r²SCAN0 run on CaMnSe2O8 (C2/m) finished: maximum local spin moment = 4.445 Bohr magnetons
PBEsol+SOC run on SrCuO6I (P312), +1.5% uniaxial strain along [1-100], other dimensions held finished: maximum local spin moment = 0.866 Bohr magnetons, maximum absolute site-resolved orbital moment m_orb = 0.074 Bohr magnetons
r2SCAN run on LiUN2 (I4_1/amd), (001) slab, t_film = 8.3 Å finished: maximum local spin moment = 1.087 Bohr magnetons
LDA+U run on C12H14MnN4O14 (P-1), at 0.5 GPa finished: maximum local spin moment = 3.936 Bohr magnetons